Calculated properties

When Al (111)/1L WS2 is calculated with r²SCAN+rVV10, the unrelaxed work of separation is 0.371 J/m², the spacing is 3.36 Å, the work function of the contact is 4.16 eV and the change of vacuum level on adding the sheet is 0.213 eV.

We ran r²SCAN+rVV10 on Al (110)/1L WSe2 and found that its unrelaxed work of separation is 0.443 J/m², its spacing is 2.87 Å and its work function of the contact is 4.06 eV.